When tetragonal Ni4SrK2Ge4 (I4/mmm) is calculated with r2SCAN+rVV10, the conventional cell volume is 454.5 Å³ and the number of formula units Z is 2.

We ran DFT (PBEsol) on tetragonal Hg2TeSe (P-4m2) and found that its conventional cell volume is 127.1 Å³ and its number of formula units Z is 1.

When MgCuP (P4/nmm) is calculated with hybrid DFT (HSE06), the conventional cell volume is 90.84 Å³ and the number of atoms in the cell is 6.

When rock-salt yttrium antimonide is calculated with PET-OMAD-S (machine-learned potential), the conventional cell volume (8 atoms) is 228.6 Å³.

We ran DFT (r2SCAN) on hexagonal ordered Hf0.5Ti0.5Te (P-62m) and found that its conventional cell volume (12 atoms) is 270.2 Å³.

When orthorhombic Ba2Ge3Si (Imm2) is calculated with r2SCAN+rVV10, the conventional cell volume is 325.7 Å³ and the number of formula units Z is 2.

When monoclinic ordered Zr0.5Ti0.5Mo0.5W0.5O4 (Pm) is calculated with PET-OMat-S (machine-learned potential) (remark: doubtful: it relaxed to a cell whose proportions differ from the given one's by over 8%), the conventional cell volume (12 atoms) is 147.1 Å³.

When tetragonal Zn2PbMg2Te5 (I-4m2) is calculated with hybrid DFT (HSE06), the conventional cell volume (Z = 2) is 683.3 Å³ and the volume per atom is 34.17 Å³.

We ran SevenNet-0+D3(BJ) (machine-learned potential) on Al4As3Sb (Cm) and found that its conventional cell volume is 385.5 Å³ and its number of formula units Z is 2.

When Bi3InS6 (P21/m) is calculated with r2SCAN+rVV10, the conventional cell volume (Z = 2) is 490.2 Å³.

When orthorhombic CdMgSe2 (Amm2) is calculated with DFT (r2SCAN), the conventional cell volume is 460.3 Å³ and the number of formula units Z is 4.

We ran DFT (r2SCAN) on hexagonal Nb2SrBa3O9 (P6_3/mmc) and found that its conventional cell volume is 498.3 Å³ and its number of formula units Z is 2.

When rock-salt silver bromide is calculated with DFT (PBEsol), the conventional cell volume is 182.2 Å³ and the number of formula units Z is 4.

When hexagonal ZnEuSi (P6_3/mmc) is calculated with MS-PBEl, the conventional cell volume is 130.0 Å³ and the number of atoms in the cell is 6.

We ran DFT (PBE) on Ag (silver) and found that its conventional cell volume (4 atoms) is 71.51 Å³.

When La7InAl7TiO24 (P1) is calculated with r2SCANh, the conventional cell volume is 446.8 Å³ and the number of formula units Z is 1.

We ran revPBE on cubic Ta (tantalum) (Im-3m) and found that its conventional cell volume is 36.98 Å³ and its number of atoms in the cell is 2.

When KAgHN (R3m) is calculated with DFT (PBE), the conventional cell volume (hexagonal axes, Z = 3) is 207.8 Å³.

When orthorhombic MoPO4 (Cmcm) is calculated with DFT (r2SCAN), the conventional cell volume (24 atoms) is 277.7 Å³.

When hexagonal GaCuMn4C2 (P-6m2) is calculated with DFT (r2SCAN), the conventional cell volume (Z = 1) is 89.12 Å³.

We ran DFT (r2SCAN) on tetragonal Al3PdNi2 (P4/mmm) and found that its conventional cell volume is 75.42 Å³ and its number of atoms in the cell is 6.

We ran DFT (r2SCAN) on tetragonal Pb4GeTe5 (I4) and found that its conventional cell volume (20 atoms) is 674.1 Å³.

We ran r2SCAN+SOC on rhombohedral Ge3Sn6C (R3m) and found that its conventional cell volume (hexagonal axes) is 824.1 Å³ and its number of atoms in the cell is 30.

We ran PET-OMAD-S (machine-learned potential) on monoclinic AuCuPd7 (Cm) and found that its conventional cell volume is 260.7 Å³ and its number of atoms in the cell is 18.